DFT results

We ran r2SCAN+rVV10 on P6$_{3}$mc MoN(10$\bar{1}$0)/P$\bar{6}$m2 MoC(10$\bar{1}$0) and found that its interfacial work of separation is 4.08 J m⁻² and its shortest interatomic distance across the interface is 2.03 Å.